First-principles data

| Compound | Space group | Theory | Result |
|---|---|---|---|
| C15H21NO2 | P-1, No. 2 | r2SCAN+rVV10 | effective hole mass along a direction tilted 12° from the c axis 14 m₀; effective mass of holes at 20° to the ac-plane normal 22 m₀; hole effective mass at 21° from the a axis 38 m₀ |
| Ba3O2Br2 | C2/m | r2SCAN+rVV10 | hole effective mass along b 1.8 m₀; m*h,a 43 m₀ |
| CoS | P4/m | r²SCAN | effective hole mass parallel to the ab plane 16 m₀; c-axis hole mass mh,c 11 m₀ |
| Cs1 O4 Sr1 Ta1 | P2_1/m, No. 11 | r²SCAN | hole effective mass along b 2.0 m₀ |
| Ag6 Mg1 S4 | P4_2/nmc, No. 137 | r²SCAN | effective hole mass parallel to the ab plane 0.70 m₀; c-axis hole mass mh,c 2.8 m₀ |
| Br8 Ga2 Na1 Pa1 | P2/m, No. 10 | r2SCAN+rVV10 | mh at 3° to the (001) plane normal 1.2 m₀; hole effective mass at 3° from the a axis 1.9 m₀; hole effective mass along b 6.7 m₀ |
| Rb2TcH9 | P-62m | r²SCAN | effective hole mass parallel to the ab plane 31 m₀; c-axis hole mass mh,c 5.3 m₀ |
| Ba2CoMnAl2F14 | C2/c | r2SCAN+U | c-axis hole mass mh,c 32 m₀; hole effective mass along b 49 m₀ |